Calculated properties

crystal	space group	case	theory	mean in-plane tensile surface stress [N/m]
Ir2Al5(0001) slab	P63/mmc	top layer a half layer of Al, then 3 Al	r²SCAN	0.4
Y3ZnN	Pm-3m	(110) surface, ending in half a plane of Y over YZnN	r²SCAN	1.9
Ni2FeGa(110) slab	Fm-3m	top layer Ni2FeGa, then Ni2FeGa	r²SCAN	3.3
RuPdAl2(110) slab	P4/mmm	top layer RuPdAl2, then RuPdAl2	r²SCAN	2.8